First-principles data

DFT-r2SCAN gives C15 Ru2Th (-1% isotropic strain within the (001) plane) a lowest optical phonon at the zone centre (negative if imaginary) of 19.94 cm⁻¹. DFT-PBEsol predicts that HfZr3N4 in P4/mmm has a lowest optical phonon at the zone centre (negative if imaginary) of 122.3 cm⁻¹, a resistivity from phonons at 300 K (in the basal plane) of 11.56 μΩ cm, a resistivity from phonons at 300 K (along c) of 12.89 μΩ cm, an electron-phonon coupling constant λ of 0.682 and an electrons' mean free path at 300 K of 5.982 nm. PBE+D3(BJ) predicts that zinc silicon nitride in P-6m2, #187 has a lowest optical phonon at the zone centre (negative if imaginary) of -223.8 cm⁻¹. DFT-PBEsol predicts that delta′-niobium nitride (+2% isotropic strain within the (0001) plane) has a lowest optical phonon at the zone centre (negative if imaginary) of 154.7 cm⁻¹, a resistivity from phonons at 300 K (in the basal plane) of 16.78 μΩ cm, a resistivity from phonons at 300 K (along c) of 13.72 μΩ cm, an electron-phonon coupling constant λ of 0.222 and an electrons' mean free path at 300 K of 12.99 nm. Experimentally, unstrained NbN (phase not stated) has a resistivity of 58 μΩ cm, a resistivity of 78 μΩ cm and an electron–phonon coupling constant of 0.95 (femtosecond pump-probe reflectivity). PET-MAD-S 1.6 (machine-learned potential) gives 1T-palladium ditelluride (-1.2% isotropic strain within the (0001) plane) a lowest optical phonon at the zone centre (negative if imaginary) of 82.76 cm⁻¹. DFT-PBEsol gives Ga3RhLa in I4mm, #107 a lowest optical phonon at the zone centre (negative if imaginary) of 68.12 cm⁻¹, a resistivity from phonons at 300 K (in the basal plane) of 28.89 μΩ cm, a resistivity from phonons at 300 K (along c) of 52.25 μΩ cm, an electron-phonon coupling constant λ of 0.730 and an electrons' mean free path at 300 K of 4.074 nm. DFT-PBEsol gives alpha-boron suboxide (-1% isotropic strain within the (0001) plane) a lowest optical phonon at the zone centre (negative if imaginary) of 371.9 cm⁻¹, a mean lattice thermal conductivity at 300 K of 260.6 W/(m K), a lattice thermal conductivity across the c axis at 300 K of 289.8 W/(m K), a lattice thermal conductivity along the c axis at 300 K of 202.2 W/(m K) and a mean lattice thermal conductivity at 300 K with a single isotope of each element of 299.4 W/(m K). PET-OMAD-S (machine-learned potential) predicts that AuCu3-type Pd3La ((001) biaxial strain, ε∥ = -3.6%, ε⊥ = 0) has a lowest optical phonon at the zone centre (negative if imaginary) of 70.49 cm⁻¹. PET-OMAD-S (machine-learned potential) predicts that Ti2ZrHfN2 in Amm2, #38 has a lowest optical phonon at the zone centre (negative if imaginary) of 133.9 cm⁻¹. RPBE gives gallium nitride a lowest optical phonon at the zone centre (negative if imaginary) of 136.3 cm⁻¹ and a mean electronic relative permittivity of 6.100. As measured, GaN (P63mc) has an electronic permittivity of 5.35 (wurtzite, high-frequency). PET-OMAD-S (machine-learned potential) gives HfTaNb2C4 in I-4m2 a lowest optical phonon at the zone centre (negative if imaginary) of 135.1 cm⁻¹. DFT-PBEsol gives rock-salt strontium telluride in Fm-3m, #225 (+1.6% isotropic strain within the (001) plane) a lowest optical phonon at the zone centre (negative if imaginary) of 106.1 cm⁻¹, a mean lattice thermal conductivity at 300 K of 7.578 W/(m K), a lattice thermal conductivity across the c axis at 300 K of 6.921 W/(m K), a lattice thermal conductivity along the c axis at 300 K of 8.891 W/(m K) and a mean lattice thermal conductivity at 300 K with a single isotope of each element of 7.801 W/(m K).